First-principles data

At the r2SCAN, harmonic level, tetragonal Nb₄N₃ shows a top of the phonon spectrum by r2SCAN of 606 cm⁻¹, a lowest phonon among the waves that double the cell (negative if imaginary) by r2SCAN of 111 cm⁻¹, a ratio of the lowest phonon gap's upper edge to its lower (1 if there is no gap) by r2SCAN of 1.7 and a harmonic heat capacity per volume at 298 K by r2SCAN of 2.758 MJ/(m³·K). At the r2SCAN, harmonic level, AlInZn₃O₆ (R3m) shows a top of the phonon spectrum by r2SCAN of 743 cm⁻¹, a lowest phonon among the waves that double the cell (negative if imaginary) by r2SCAN of 32 cm⁻¹, a ratio of the lowest phonon gap's upper edge to its lower (1 if there is no gap) by r2SCAN of 1, a root-mean-square displacement of In along one axis at 0 K by r2SCAN of 0.0328 Å, a mean frequency of In's vibrations by r2SCAN of 179 cm⁻¹ and a mean force constant of In by r2SCAN of 284 N/m. At the r2SCAN, harmonic level, Rh₄CaGe₂ (P4₂/mnm) shows a top of the phonon spectrum by r2SCAN of 268 cm⁻¹, a lowest phonon among the waves that double the cell (negative if imaginary) by r2SCAN of 47 cm⁻¹, a ratio of the lowest phonon gap's upper edge to its lower (1 if there is no gap) by r2SCAN of 1, a root-mean-square displacement of Ge along one axis at 0 K by r2SCAN of 0.0382 Å, a mean frequency of Ge's vibrations by r2SCAN of 187 cm⁻¹ and a mean force constant of Ge by r2SCAN of 166 N/m.